Calculated properties

AlInScN3 (P3m1, no. 156) (uniaxially strained by +3% along [0001]) was studied in PET-OMat-S (machine-learned potential), where its frequency of the lowest Γ-point optical mode (negative values denote imaginary frequencies) equals 109.5 cm-1. Sn2NTe (Pmm2, no. 25) was studied in SevenNet-l3i5 (machine-learned potential), where its frequency of the lowest Γ-point optical mode (negative values denote imaginary frequencies) equals -32.69 cm-1.